formula	space group	functional	result
Ca₅Ga₂Ge	I4/mcm, #140	r²SCAN	convex hull distance ΔE_hull 44 meV per atom; atomization energy per atom 3.01 eV atom⁻¹; DOS(E_F) 0.64 per eV per atom; band-structure Sommerfeld coefficient γ_band 12.00 mJ/(mol K²); theoretical density 3.03 g/cm^3
Ti₅Si₂P₂	Cmce, #64	r²SCAN	convex hull distance ΔE_hull 0.0 meV per atom; atomization energy per atom 5.47 eV atom⁻¹; DOS(E_F) 0.31 per eV per atom; band-structure Sommerfeld coefficient γ_band 6.57 mJ/(mol K²); theoretical density 4.41 g/cm^3
Ba₃LaTi₂O₉	P3̄m1, #164	r²SCAN	convex hull distance ΔE_hull 94 meV per atom; atomization energy per atom 6.20 eV atom⁻¹; DOS(E_F) 0.35 per eV per atom; band-structure Sommerfeld coefficient γ_band 12.3 mJ/(mol K²); theoretical density 5.79 g/cm^3
Ba₂Au₂Al₆Ge₃	I4mm, #107	r²SCAN	convex hull distance ΔE_hull 15 meV per atom; atomization energy per atom 3.91 eV atom⁻¹; DOS(E_F) 0.22 per eV per atom; band-structure Sommerfeld coefficient γ_band 6.8 mJ/(mol K²); theoretical density 6.08 g/cm^3; E_form (SOC) -0.537 eV atom⁻¹
Pd₁₃As₂	P1̄, #2	r²SCAN	convex hull distance ΔE_hull 40 meV per atom; atomization energy per atom 4.11 eV atom⁻¹; DOS(E_F) 0.59 per eV per atom; band-structure Sommerfeld coefficient γ_band 20.8 mJ/(mol K²); theoretical density 11.19 g/cm^3
RbTlAg₂Cl₅	P4/mmm, #123	r2SCAN+rVV10	convex hull distance ΔE_hull 45 meV per atom; atomization energy per atom 2.94 eV atom⁻¹; DOS(E_F) 0.21 per eV per atom; band-structure Sommerfeld coefficient γ_band 4.41 mJ/(mol K²); theoretical density 4.64 g/cm^3; E_form (SOC) -1.129 eV atom⁻¹
Rh2CuZn	Cm	r²SCAN	convex hull distance ΔE_hull 85 meV per atom; atomization energy per atom 4.20 eV atom⁻¹; DOS(E_F) 0.90 per eV per atom; band-structure Sommerfeld coefficient γ_band 8.48 mJ/(mol K²); theoretical density 10.56 g/cm^3
V3W4Mo4	C2/m	r²SCAN	convex hull distance ΔE_hull 16 meV per atom; atomization energy per atom 6.31 eV atom⁻¹; DOS(E_F) 0.44 per eV per atom; band-structure Sommerfeld coefficient γ_band 11.3 mJ/(mol K²); theoretical density 12.74 g/cm^3; E_form (SOC) -0.084 eV atom⁻¹
Hf₄TiZn₅	P4/mmm, #123	r²SCAN	convex hull distance ΔE_hull 18 meV per atom; atomization energy per atom 3.98 eV atom⁻¹; DOS(E_F) 0.24 per eV per atom; band-structure Sommerfeld coefficient γ_band 5.6 mJ/(mol K²); theoretical density 10.54 g/cm^3; E_form (SOC) -0.233 eV atom⁻¹
HfMn₄Pt₁₅	P4/mmm, #123	r²SCAN	convex hull distance ΔE_hull 3 meV per atom; atomization energy per atom 5.87 eV atom⁻¹; DOS(E_F) 0.69 per eV per atom; band-structure Sommerfeld coefficient γ_band 32.8 mJ/(mol K²); theoretical density 18.18 g/cm^3; E_form (SOC) -0.619 eV atom⁻¹
Ca₆Pt₅Ag	Cmmm, #65	r²SCAN	convex hull distance ΔE_hull 37 meV per atom; atomization energy per atom 4.49 eV atom⁻¹; DOS(E_F) 0.17 per eV per atom; band-structure Sommerfeld coefficient γ_band 4.8 mJ/(mol K²); theoretical density 8.57 g/cm^3; E_form (SOC) -0.789 eV atom⁻¹
Ba2MgAg2	P4/mbm	r²SCAN	convex hull distance ΔE_hull 40 meV per atom; atomization energy per atom 2.50 eV atom⁻¹; DOS(E_F) 0.71 per eV per atom; band-structure Sommerfeld coefficient γ_band 8.30 mJ/(mol K²); theoretical density 5.07 g/cm^3
PtRh₅S₈	F4̄3m, #216	r²SCAN	convex hull distance ΔE_hull 78 meV per atom; atomization energy per atom 4.57 eV atom⁻¹; DOS(E_F) 0.54 per eV per atom; band-structure Sommerfeld coefficient γ_band 17.8 mJ/(mol K²); theoretical density 6.74 g/cm^3; E_form (SOC) -0.531 eV atom⁻¹
Ca₂Mg₃	P4/mmm, #123	r²SCAN	convex hull distance ΔE_hull 65 meV per atom; atomization energy per atom 1.91 eV atom⁻¹; DOS(E_F) 0.68 per eV per atom; band-structure Sommerfeld coefficient γ_band 8.05 mJ/(mol K²); theoretical density 1.72 g/cm^3
La₂Mg₄PtCu	Amm2, #38	r²SCAN	convex hull distance ΔE_hull 0.0 meV per atom; atomization energy per atom 3.50 eV atom⁻¹; DOS(E_F) 0.50 per eV per atom; band-structure Sommerfeld coefficient γ_band 9.36 mJ/(mol K²); theoretical density 5.61 g/cm^3; E_form (SOC) -0.455 eV atom⁻¹
PtZn₄	I4/m, #87	r²SCAN	convex hull distance ΔE_hull 25 meV per atom; atomization energy per atom 2.66 eV atom⁻¹; DOS(E_F) 0.21 per eV per atom; band-structure Sommerfeld coefficient γ_band 2.45 mJ/(mol K²); theoretical density 10.86 g/cm^3; E_form (SOC) -0.333 eV atom⁻¹
GdIn3	Pm-3m	r²SCAN	convex hull distance ΔE_hull 0.0 meV per atom; atomization energy per atom 3.33 eV atom⁻¹; DOS(E_F) 0.46 per eV per atom; band-structure Sommerfeld coefficient γ_band 4.32 mJ/(mol K²); theoretical density 8.38 g/cm^3
MgZr₂Mo	P4/mmm, #123	r²SCAN	convex hull distance ΔE_hull 51 meV per atom; atomization energy per atom 4.69 eV atom⁻¹; DOS(E_F) 0.89 per eV per atom; band-structure Sommerfeld coefficient γ_band 8.36 mJ/(mol K²); theoretical density 6.08 g/cm^3
Y₂MnGa₃	P6₃/mmc, #194	r²SCAN	convex hull distance ΔE_hull 64 meV per atom; atomization energy per atom 3.91 eV atom⁻¹; DOS(E_F) 0.57 per eV per atom; band-structure Sommerfeld coefficient γ_band 7.98 mJ/(mol K²); theoretical density 6.30 g/cm^3
Bi₂CuMnSe₅	Cmc2₁, #36	r2SCAN+rVV10	convex hull distance ΔE_hull 65 meV per atom; atomization energy per atom 3.34 eV atom⁻¹; DOS(E_F) 0.34 per eV per atom; band-structure Sommerfeld coefficient γ_band 7.29 mJ/(mol K²); theoretical density 7.22 g/cm^3; E_form (SOC) -0.386 eV atom⁻¹
FeGa₂TeO₈	Cmmm, #65	r2SCAN+U	convex hull distance ΔE_hull 83 meV per atom; DOS(E_F) 0.19 per eV per atom; band-structure Sommerfeld coefficient γ_band 5.3 mJ/(mol K²); theoretical density 6.05 g/cm^3; E_form (SOC) -1.595 eV atom⁻¹
CuScTe₂	P2/m, #10	r2SCAN+rVV10	convex hull distance ΔE_hull 29 meV per atom; atomization energy per atom 4.23 eV atom⁻¹; DOS(E_F) 0.011 per eV per atom; band-structure Sommerfeld coefficient γ_band 0.12 mJ/(mol K²); theoretical density 5.98 g/cm^3; E_form (SOC) -0.887 eV atom⁻¹
Ba₂AgAu₃Sn₄	P4̄m2, #115	r²SCAN	convex hull distance ΔE_hull 0.0 meV per atom; atomization energy per atom 3.62 eV atom⁻¹; DOS(E_F) 0.41 per eV per atom; band-structure Sommerfeld coefficient γ_band 9.6 mJ/(mol K²); theoretical density 9.12 g/cm^3; E_form (SOC) -0.600 eV atom⁻¹
LaCrFe₁₁	Imm2, #44	r²SCAN	convex hull distance ΔE_hull 85 meV per atom; atomization energy per atom 4.43 eV atom⁻¹; DOS(E_F) 0.62 per eV per atom; band-structure Sommerfeld coefficient γ_band 19.1 mJ/(mol K²); theoretical density 7.45 g/cm^3